Compound, Symmetry, Method, Calculated least direct gap [eV], Calculated band gap with spin-orbit coupling [eV]
NaBaAgSnSe4, I-4, r2SCAN+rVV10, 1.54, 1.14